PBEsol run on Mg4S2SeTe (space group P3m1, no. 156), under biaxial strain of +2% in the (0001) plane finished: strain along the (0001) plane normal = -2.444 %
r2SCAN run on MgF2 (space group I4_1/amd, no. 141) finished: average vibrational frequency of the magnesium atoms = 354 cm⁻¹, average vibrational frequency of the fluorine atoms = 309 cm⁻¹
r2SCAN run on InGaW6Te6 (space group Pm) finished: net magnetic moment μ = 0.00 μB/atom
AM05 run on FeBi2HfO6 (space group P2_1/c, no. 14), (010) face, t_film = 9.0 Å finished: surface ionisation energy = 3.83 eV
r2SCAN run on PaFe4P12 (space group Im-3, no. 204) finished: mass density = 5.88 g cm⁻³, ΔE vs. competing phases = -17 meV atom⁻¹, cohesive energy of the solid = 4.42 eV per atom
r2SCAN+rVV10 run on C16H10ClCuN5O (space group P-1, no. 2) finished: hole effective mass along the b axis = 20 m_e
r2SCAN+rVV10 run on CsEuBr3 (space group Pnma, no. 62), (001) face, terminated by 2 Br over Br, from the bulk band edges finished: surface ionisation energy = 3.48 eV
HSE06 run on hexagonal Ho(OH)3, (10-11) face, terminated by half a plane of H over O, half a plane of H and O, from the bulk band edges (remark: 4f levels left out) finished: surface ionisation energy = 6.04 eV
r2SCAN+rVV10 run on Tl2BiScS4 (space group P2/m) finished: theoretical energy band gap = 0.82 eV
r2SCAN + SOC run on Mn4NiPt5 (space group Pmmm, no. 47) finished: magnetocrystalline anisotropy coefficient = 3.89 MJ/m³, MAE = 0.70 meV per magnetic atom
r2SCAN+rVV10 run on Im-3m Cr(100) on Cmce KO(010) (remark: this method failed a lab check: work of separation) finished: interfacial work of separation = 0.54 J m-2
r2SCAN run on cotunnite HfO2 (space group Pnma) finished: wavenumber of the most intense infrared band = 264 cm⁻¹, integrated intensity of the strongest infrared absorption band = 812 km/mol, sum of infrared (IR) band intensities = 2753 km/mol, highest infrared-active longitudinal optical mode frequency = 706 cm⁻¹